DFT (r2SCAN) run on cubic Hf3Ag (Pm-3m, #221), (111) slab finished: E_vac − EF = 4.03 eV
DFT (r2SCAN) run on hexagonal Zr5Al3C (P63/mcm, #193), (10-11) slab, outermost layer Zr, subsurface C finished: E_vac − EF = 3.32 eV
r2SCAN+rVV10 run on tetragonal Zr2CrZn (P4/mmm, #123), (110) slab, film 4.6 angstroms in thickness finished: E_vac − EF = 4.28 eV
DFT (r2SCAN) run on hexagonal Ca5V3O12(O2) (P63/m, #176), (10-10) slab, outermost layer CaO2, subsurface Ca2O3 finished: E_vac − EF = 4.80 eV
DFT (r2SCAN) run on tetragonal LiPb3 (I4/mmm, #139), (112) slab finished: E_vac − EF = 3.76 eV
DFT (r2SCAN) run on cubic Cr3Co (Pm-3n, #223), (111) slab, outermost layer 3 Cr, subsurface Co finished: E_vac − EF = 3.94 eV
DFT (r2SCAN) run on NbRh (P4/mmm), (101) surface finished: E_vac − EF = 4.53 eV
DFT (r2SCAN) run on orthorhombic Sc3AuO (Imma, #74), (110) slab finished: E_vac − EF = 4.09 eV